At the DFT-PBEsol level, rutile HfO2 [P42/mnm] shows a cell volume (6 atoms) of 73.45 Å³.
According to MS-B86bl, PdK2S2 [Cmc21] has a unit cell volume (Z = 4) of 525.3 Å³.
At the rev-vdW-DF2 level, Sc2Na2As2O [I4/mmm] shows a volume of the conventional unit cell of 278.1 Å³, a number of atoms in the cell of 14 and a volume per atom of 19.86 Å³.
According to DFT-PBEsol, TaY3O7 [Cmcm] has a volume of the conventional unit cell of 570.9 Å³, a number of atoms in the cell of 44 and a volume per atom of 12.98 Å³.
According to rMS-RPBEl, alpha-Ti has a unit cell volume of 34.93 Å³ and a number of atoms in the cell of 2.
According to DFT (r2SCAN), MgAlBr6 [Fm-3m] has a volume of the unit cell of 1076 Å³ and a number of formula units Z of 4.
According to r²SCAN+rVV10, Ti3K5O8 [P-1] has a volume of the conventional unit cell of 291.7 Å³, a number of formula units Z of 1 and a volume per atom of 18.23 Å³.
At the PET-MAD-S 1.6 (machine-learned potential) level, BeS [P42/mnm] shows a unit cell volume of 120.2 Å³ and a number of formula units Z of 4.
At the DFT (r2SCAN) level, AlFePr2N4 [P21/m] shows a cell volume V (Z = 2) of 216.5 Å³ and a volume per atom of 13.53 Å³.
At the DFT-PBEsol level, MgCdTe2 [R3m] shows a unit-cell volume (hexagonal axes, 12 atoms) of 412.5 Å³.
According to PBE+D3(BJ), Ga4TeSeS2 [P3m1] has a unit-cell volume of 194.0 Å³, a number of atoms in the cell of 8 and a volume per atom of 24.25 Å³.
At the DFT (r2SCAN) level, HgPb2O2BrCl [Cm] shows a unit cell volume of 323.1 Å³ and a number of atoms in the cell of 14.
At the DFT-PBEsol level, AlAgNiTa [F-43m] shows a volume of the unit cell (16 atoms) of 236.7 Å³.
At the DFT (r2SCAN) level, In9Ni2Ba [P6/mmm] shows a volume of the unit cell (12 atoms) of 288.7 Å³ and a volume per atom of 24.06 Å³.
According to PET-MAD-S 1.6 (machine-learned potential), Ti2ScN3 [P-3m1] has a conventional cell volume of 60.37 Å³ and a number of atoms in the cell of 6.
At the DFT (r2SCAN) level, AlNiHf [P-62m] shows a cell volume of 138.9 Å³ and a number of formula units Z of 3.